orthorhombic scandium platinum silicide ScPt2Si [Cmcm]; r²SCAN+rVV10; cell volume 251.7 Å³; number of atoms in the cell 16
Ge3SiC2 [P3m1]; r²SCAN+rVV10; unit cell volume 91.97 Å³; number of formula units Z 1
cubic Mg3Nd intermetallic [Fm-3m]; HSE06 hybrid DFT; conventional cell volume (Z = 4) 434.8 Å³
hexagonal zirconium iron phosphide ZrFe6P4 [P-6m2]; DFT (PBEsol); unit cell volume (Z = 1) 122.6 Å³
monoclinic rubidium gallium sulfide Rb3GaS3 [C2/m]; r²SCAN+rVV10; volume of the conventional unit cell (Z = 4) 865.2 Å³; volume per atom 30.90 Å³
monoclinic calcium yttrium thorium carbide CaY6ThC10 [Pm]; DFT (PBEsol); unit cell volume (36 atoms) 573.8 Å³; volume per atom 15.94 Å³
BAl6P6Sb [R3m]; r2SCAN meta-GGA; conventional cell volume (hexagonal axes) 856.7 Å³; number of formula units Z 3
tetragonal LiPo4Te3 [P4/nmm]; r²SCAN+rVV10; unit cell volume 541.4 Å³; number of atoms in the cell 16; volume per atom 33.84 Å³
GeZr3O8 [I4/mmm]; r2SCAN meta-GGA; volume of the unit cell 253.1 Å³; number of atoms in the cell 24
rock-salt lead monoselenide [Fm-3m]; DFT (PBEsol); conventional cell volume 232.1 Å³; number of atoms in the cell 8
beta-mercury(II) sulfide; r2SCAN meta-GGA; volume of the unit cell (Z = 4) 209.4 Å³
Ti2NbNi [Cmmm]; r²SCAN+rVV10; unit cell volume 121.7 Å³; number of formula units Z 2
BaAs2O6 [C2/c]; SevenNet-0 (machine-learned potential); cell volume (Z = 4) 534.5 Å³
orthorhombic HgCd2Se2S [Cmc2_1]; r²SCAN+rVV10; cell volume 658.3 Å³; number of formula units Z 4
L10 PdCu; DFT (PBEsol); unit cell volume (2 atoms) 26.01 Å³; volume per atom 13.00 Å³
monoclinic W2MoS5Se [Cm]; PET-OMat-S+D3(BJ) (machine-learned potential); volume of the unit cell (18 atoms) 322.5 Å³
rhombohedral Ge2Sn7C [R3m]; HSEsol; unit cell volume (hexagonal axes, 30 atoms) 833.1 Å³; volume per atom 27.77 Å³
hexagonal LaZr3 intermetallic [P-6m2]; HISS+SOC; conventional cell volume (Z = 1) 106.0 Å³
hexagonal SrIn5 intermetallic [P6/mmm]; MACE-MPA-0 (machine-learned potential); unit cell volume (Z = 1) 171.5 Å³
monoclinic Na2In4I3Cl3 [C2]; DFT (PBEsol); unit cell volume 740.1 Å³; number of formula units Z 2
hexagonal ScAg3Zn2 intermetallic [P6_3/mmc]; r²SCAN+D3(BJ)-ATM; volume of the conventional unit cell 203.8 Å³; number of formula units Z 2; volume per atom 16.98 Å³
orthorhombic BaMgZnV2O8 [Iba2]; r2SCAN meta-GGA; volume of the conventional unit cell (Z = 8) 1304 Å³; volume per atom 12.54 Å³
trigonal strontium bismuth oxide SrBi2O6 [P-31m]; PBE0; unit-cell volume 143.3 Å³; number of atoms in the cell 9
rhombohedral hafnium zirconium sulfide HfZr3S8 [R-3m]; SevenNet-l3i5+D3(BJ) (machine-learned potential); unit-cell volume (hexagonal axes) 803.2 Å³; number of atoms in the cell 36